## hexagonal Ca2MgO3 in P6_3/mmc
r²SCAN results
density ρ: 3.47 g cm⁻³
ΔE vs. competing phases: 186 meV per atom
cohesion energy: 5.35 eV atom⁻¹

## monoclinic WTe3O12 in P2
r²SCAN results
Pugh's ductility index (B/G): 2.16
speed of longitudinal sound waves: 4.76 km s⁻¹
sound velocity v_T (shear mode): 2.55 km s⁻¹
Debye velocity: 2.84 km s⁻¹
Debye temperature: 358 K
theoretical minimum κ_L: 0.98 W/m·K

## rhombohedral CsTlV2Br8 in R-3
HSE06 results
calculated electronic band gap: 2.98 eV

## triclinic C30H18N4O6 in P1
r²SCAN+rVV10 results
mean atomic volume: 10.0 A^3/atom

## hexagonal Mn4Te3Se in P-6m2
r²SCAN results
Pugh's ductility index (B/G): 2.40
speed of longitudinal sound waves: 3.83 km s⁻¹
sound velocity v_T (shear mode): 1.98 km s⁻¹
Debye velocity: 2.22 km s⁻¹
Debye temperature: 231 K
theoretical minimum κ_L: 0.53 W/m·K

## rhombohedral Ba4CaSe5 in R-3m
r²SCAN+rVV10 results
energy above the ground-state hull: 27 meV per atom
cohesion energy: 4.82 eV atom⁻¹
density ρ: 4.82 g cm⁻³

## P-3m1 MgBr2(0001) on Pm-3m KHgF3(100)
r²SCAN+rVV10 results
work of interfacial separation: 0.300 J/m2
minimum atom–atom distance between film and substrate: 3.00 Å
interface dipole potential: -0.768 eV

## rhombohedral Sr6YGa(BO3)6 in R-3
r²SCAN results
ν of the strongest IR band: 1208 1/cm
I_IR of the strongest band: 6670 km/mol
combined IR intensity of all vibrational modes: 23159 km/mol
highest LO frequency of the IR-active modes: 1348 1/cm

## zinc-blende GeSi
r²SCAN results
static dielectric constant κ: 13.0

## orthorhombic MnF5 in Pbcm
r²SCAN+U+rVV10 results
formation energy from the elements: -1.97 eV atom⁻¹

## trigonal CaAs2O6 in P-31m, As self-interstitial, under the most favorable growth conditions for the defect
r²SCAN with HSE06 band edges results
E_f(q = -1, E_F = E_VBM): 11.15 eV

## Mg3SnSe2Te2 in R3m, +2.4% biaxial strain in the (11-20) plane
PBEsol results
electron band mass: 0.24 m_0